Calculated properties

Compound; Symmetry; System; Functional; Remark; Result
K3EuV2O8; P21/m; -; DFT-r2SCAN; -; 46 component of the elastic stiffness tensor in Voigt notation 0.0 GPa
PtAgCu2(11-20) slab; R-3m, rhombohedral; 5.4 Å thick film; DFT-PBEsol; -; E_vac − E_F 4.67 eV
Ba3CaPb2O8; P-3m1; -; HSE06+BSE; -; "binding energy E_b of the lowest-energy direct exciton 0.634 eV; lowest bright exciton energy 2.798 eV; n_BSE(589 nm) 2.188"
Pt2Si; I4/mmm, tetragonal; Ga(Pt), x_Ga = 12.5%; DFT (LDA); -; DOS near E_F (about ±0.4 eV) 0.365 states/eV per atom
Ca3Pt2; P4/mbm, tetragonal; -; DFT-PBEsol; -; bulk elastic modulus 60 GPa
RhSbS3; Pnma, orthorhombic; Co(Rh); r2SCAN with HSE06 band edges; -; "ZPL (h⁺ capture at q = -1) 1.00 eV; relaxation energy for hole capture in charge state -1 0.26 eV; average phonon energy for hole capture in charge state -1 26 meV; lower bound on the HR factor for hole capture at charge -1 9.9; crossing-point barrier for nonradiative multiphonon hole capture by the center in charge state -1 0.53 eV; luminescence peak if a centre of charge -1 captures a hole radiatively 0.74 eV"
C9H4CoN2O4; P21/c; -; DFT-HSE06; -; theoretical smallest valence-to-conduction band separation at the same k-point 4.21 eV
Er2ReB6; Pbam, orthorhombic; -; DFT-r2SCAN; -; "electric field gradient V_zz at Re 10.6 ×10²¹ V/m²; Re quadrupolar asymmetry parameter η_Q 0.24; absolute value of eQV_zz/h at the rhenium nucleus 497 MHz; Re NQR frequency ν_NQR (highest line) 147 MHz"
KNaNbOF5; Pna21; (110) surface; DFT-r2SCAN; -; surface ionization energy 7.23 eV
Mo2N on InAlP2(001); -; -; r2SCAN with HSE06 band edges; this method failed its lab check; "Φ_Bn 1.26 eV; Φ_Bp 0.97 eV"
MgRu2O6; P4_2/mnm, tetragonal; -; DFT-r2SCAN; -; average spin moment per Ru atom including induced moments 2.21 Bohr magnetons
TiTaFe2; Fm-3m, cubic; -; DFT-r2SCAN; -; "plasma frequency ω_p 4.72 eV; root mean square (RMS) electron velocity on the Fermi surface 4.74 ×10⁵ m/s; ρ_0 × λ 10.7 ×10⁻¹⁶ Ω m²; degree of spin polarization of the current 67 %"